DFT results

Calculations on orthorhombic Co6Ti5V (space group Immm) with r²SCAN+SOC yield a magnetic hardness parameter of 0.21 and a spin magnetisation of 0.51 T.
Experiment gives CoFe2 (phase not stated) a saturation magnetisation of 2.43 T (298 K, saturation induction, approximate composition). With r²SCAN+SOC, we obtain for orthorhombic CoFe2 (space group Cmmm) a magnetic hardness parameter of 0.10 and a spin magnetisation of 2.45 T.